Computed values

InGa3Sb2As2 in R3m was studied in WC, where its atomic volume equals 27.6 Å3/atom.
Within r²SCAN, Hf3AuCN in P-3m1 is found to have an atomic volume of 14.8 Å3/atom.
Cd2PbSiSb4 in I-42m was studied in r²SCAN, where its atomic volume equals 33.4 Å3/atom.
Within BEEF-vdW, Al2In4N3As3 in Amm2 is found to have an atomic volume of 21.1 Å3/atom.
Within HSE, Pd2ZnAl in Fm-3m is found to have an atomic volume of 14.2 Å3/atom.
PdCrTe3 in R-3 was studied in r²SCAN, where its atomic volume equals 24.9 Å3/atom.
TiV3 in Cmcm was studied in r²SCAN, where its atomic volume equals 14.2 Å3/atom.
Within r²SCAN, Pd5Al2 in Pnma is found to have an atomic volume of 14.4 Å3/atom.